DFT results

Zr2AgAl in P4/mmm, +1.5% uniaxial strain along [110]
functional: PET-OMAD-S (machine-learned potential)
lowest zone-center optical phonon frequency (negative if imaginary): 101.3 cm⁻¹

Sr3RuC3N3 (10-10) surface in P63/m, top layer N, then Sr
functional: r²SCAN
work function Φ: 2.67 eV

Cs3CeSc2Te6 in C2/m
functional: r2SCAN+rVV10
enthalpy of formation: -1.53 eV/atom

Sr4NaB3N6 in Im-3m
functional: Boltzmann equation in r2SCAN
coherence fraction κC/(κP + κC) at room temperature from r2SCAN BTE calculations: 7.81 %
anisotropy factor κ_lat(max)/κ_lat(min) at room temperature from the BTE with the r2SCAN meta-GGA: 1.00
κ_lat along the lowest-conductivity axis (T = 300 K, BTE, r²SCAN): 3.87 W/mK
mean relative phonon linewidth at room temperature (BTE, r2SCAN): 3.50 %
average κL (r2SCAN, 300 K): 3.87 W/mK

SrFeAl11 intermetallic in C2/m
functional: r²SCAN
minimum iron–aluminum bond distance d_min: 2.57 Å
shortest Al–Al distance: 2.59 Å
minimum strontium–aluminum bond distance d_min: 3.29 Å

CuZnBi intermetallic in Cmcm
functional: rVV10
lowest zone-center optical phonon frequency (negative if imaginary): 35.62 cm⁻¹

C12H18CuN4O4 in P21
functional: r2SCAN+rVV10
C 2p PDOS per atom integrated over occupied states: 2.7
centre of gravity of the occupied C 2p states with respect to the top of the valence band: -5.82 eV
O 2p PDOS per atom integrated over occupied states: 4.9
centre of gravity of the occupied O 2p states with respect to the top of the valence band: -4.46 eV

Im-3m V(100) on I-42m Cu2HgSiTe4(001)
functional: r2SCAN+rVV10
remark: this method failed a lab check: work of separation
work per unit area to separate the interface into two free surfaces: 3.01 J/m2

Sc4PdCu2Zn intermetallic in R-3m
functional: r²SCAN
11 component of the elastic stiffness tensor in Voigt notation: 163 GPa
12 component of the elastic stiffness tensor in Voigt notation: 69.2 GPa
13 component of the elastic stiffness tensor in Voigt notation: 60.0 GPa
33 component of the elastic stiffness tensor in Voigt notation: 172 GPa
44 component of the elastic stiffness tensor in Voigt notation: 40.5 GPa
14 component of the elastic stiffness tensor in Voigt notation: -9.8 GPa

BaCaTe2 (barium calcium telluride) in R-3m
functional: r2SCAN and r2SCAN+rVV10
ε∞: 5.74
vibrational part of the static dielectric constant: 5.60
index of refraction: 2.40
birefringence: 0.021
below-bandgap Fresnel reflectance: 0.169
electronic polarizability volume: 21.8 Å³ per formula unit

In5GaF8 (indium gallium fluoride) in I-4
functional: r²SCAN
slope of Eg versus pressure: -162 meV/GPa
calculated ∂Eg/∂(ln V): 2.44 eV
calculated direct band gap deformation potential ∂Eg,dir/∂ln V: 1.67 eV
inverse volume compressibility: 15.1 GPa

CoBa3Sb2O9 in P-3m1, at 600 kelvin
functional: r2SCAN+U
κ_lat: 2.5 W/mK
monoisotopic lattice thermal conductivity: 2.5 W/mK
phonon thermal conductivity κph in grains of size 100 nm: 2.1 W/mK
thermal diffusivity α (lattice only): 0.86 mm²/s
CV/V: 2.86 MJ/(m³ K)
heat-capacity-weighted anharmonic phonon linewidth as a percentage of frequency: 5.4